Calculated properties

HSE06 gives vanadium incorporated on the Ta sublattice in orthorhombic SBT (Cmc21) a (4+/2+) level relative to the valence band maximum of 0.71 eV, a (4+/2+) level's depth below the conduction band minimum of 3.06 eV, a (2+/0) level relative to the valence band maximum of 0.95 eV, a (2+/0) level's depth below the conduction band minimum of 2.83 eV, a (0/1-) level relative to the valence band maximum of 1.88 eV and a (0/1-) level's depth below the conduction band minimum of 1.89 eV.
r²SCAN with HSE06 band edges gives Co incorporated on the Mg sublattice (Co_Mg) in spinel magnesium scandium sulfide a (1+/0) level relative to the valence band maximum of 0.32 eV, a (1+/0) level's depth below the conduction band minimum of 2.31 eV, a (0/1-) level relative to the valence band maximum of 2.33 eV and a (0/1-) level's depth below the conduction band minimum of 0.30 eV.